calcium stannate (CaSnO3) (#15) by r2SCAN shifted to the HSE06 gap → refractive index at 589 nm (along b) 1.94, refractive index at 589 nm (at 31° from c) 1.95, refractive index at 589 nm (at 50° from a) 1.96
AM-2 (K2TiSi3O9·H2O) by r2SCAN shifted to the HSE06 gap → refractive index at 589 nm (along a) 1.66, refractive index at 589 nm (along b) 1.68, refractive index at 589 nm (along c) 1.67
BiCuO3 (#14) by r2SCAN shifted to the HSE06 gap → refractive index at 589 nm (at 36° from a) 2.95, refractive index at 589 nm (along b) 3.09, refractive index at 589 nm (at 48° from c) 3.13
Rb2PuF7 (C2/c) by r2SCAN shifted to the HSE06 gap → refractive index at 589 nm (at 14° from c) 1.64, refractive index at 589 nm (along b) 1.69, refractive index at 589 nm (at 50° from a) 1.72
C9H12N2O (#4) by r2SCAN+rVV10 shifted to the HSE06 gap → refractive index at 589 nm (at 12° from a) 1.75, refractive index at 589 nm (along b) 1.82, refractive index at 589 nm (at 17° from c) 1.94
C26H34Ag2N10O6 (#2) by r2SCAN+rVV10 shifted to the HSE06 gap → refractive index at 589 nm (at 21° from c) 1.57, refractive index at 589 nm (at 9° from b) 1.88, refractive index at 589 nm (nearly perpendicular to the bc plane) 1.93
C6H24B2CrN2 (C2/c) by r2SCAN+rVV10 shifted to the HSE06 gap → refractive index at 589 nm (at 38° from c) 1.59, refractive index at 589 nm (along b) 1.61, refractive index at 589 nm (at 12° from a) 1.61
U(PO4)(OH) (#64) by r2SCAN+U shifted to the HSE06 gap → refractive index at 589 nm (along a) 1.76, refractive index at 589 nm (along b) 1.82, refractive index at 589 nm (along c) 1.82
CsLi2BrCl2 (Cmcm) by r2SCAN+rVV10 shifted to the HSE06 gap → refractive index at 589 nm (along a) 1.66, refractive index at 589 nm (along b) 1.65, refractive index at 589 nm (along c) 1.67
InPuVCl6 (#163) by r2SCAN+U+rVV10 shifted to the HSE06 gap → refractive index at 589 nm (across c) 1.91, refractive index at 589 nm (along c) 1.86
Sr5Mn2N6 (#15) by r2SCAN shifted to the HSE06 gap → refractive index at 589 nm (at 35° from c) 2.82, refractive index at 589 nm (along b) 3.01, refractive index at 589 nm (at 23° from a) 2.98
Ca2VN3 (#15) by r2SCAN shifted to the HSE06 gap → refractive index at 589 nm (at 40° from c) 2.67, refractive index at 589 nm (along b) 2.70, refractive index at 589 nm (at 38° from a) 2.77
RbTbTe4 (#125) by r2SCAN+rVV10 shifted to the HSE06 gap → refractive index at 589 nm (across c) 4.64, refractive index at 589 nm (along c) 2.59
Mg4FeO5 (#2) by r2SCAN+U shifted to the HSE06 gap → refractive index at 589 nm (nearly perpendicular to the ab plane) 1.81, refractive index at 589 nm (at 42° from a) 1.82, refractive index at 589 nm (at 43° from b) 1.84
hafnium nitride chloride (HfNCl) (#166) by r2SCAN+rVV10 shifted to the HSE06 gap → refractive index at 589 nm (across c) 2.34, refractive index at 589 nm (along c) 2.24
ErHPo (#187) by r2SCAN shifted to the HSE06 gap → refractive index at 589 nm (across c) 3.62, refractive index at 589 nm (along c) 3.86